DFT results

Calculations on NaCa2Ga2N2F (Cmcm, no. 63) with phonons alone in r²SCAN, at 300 K yield a r2SCAN electron mean free path at 300 K, including any spin-orbit correction of 12.5 nm and a ρph(300 K) from r2SCAN with any SOC correction of 24.22 μΩ-cm.
With phonons alone in r²SCAN, at 300 K, we obtain for Zr2Al5Si (P21/m, no. 11) a r2SCAN electron mean free path at 300 K, including any spin-orbit correction of 17.9 nm and an electron-phonon resistivity ρe-ph at T = 300 K of 13.13 μΩ-cm.
With phonons alone in r²SCAN, at 300 K, we obtain for CrB-type vanadium monoboride (Cmcm, no. 63) a r2SCAN electron mean free path at 300 K, including any spin-orbit correction of 14.7 nm and an electron-phonon resistivity ρe-ph at T = 300 K of 10.10 μΩ-cm. Experiment gives VB (Cmcm) a resistivity of 35 μΩ cm (approximate).
With phonons alone in r²SCAN, at 300 K, we obtain for SrPd4As2 (P42/mnm, no. 136) a r2SCAN electron mean free path at 300 K, including any spin-orbit correction of 5.5 nm and a ρph(300 K) from r2SCAN with any SOC correction of 37.53 μΩ-cm.